Computed values

When KTaO3 (space group Ima2) is calculated with r2SCAN meta-GGA, the magnetic moment is 0.00 μB/formula unit.
We ran r2SCAN meta-GGA on Zn5Te4Se (space group P21) and found that its magnetic moment is 0.00 μB/formula unit.